DFT results

At the DFT-r2SCAN level, CdKSSbTe<sub>2</sub> [Cmc2<sub>1</sub>] shows a density ρ of 4.80 g/cc, an energy above the convex hull of competing phases of 39 meV atom⁻¹ and an E<sub>coh</sub> per atom of 2.64 eV per atom.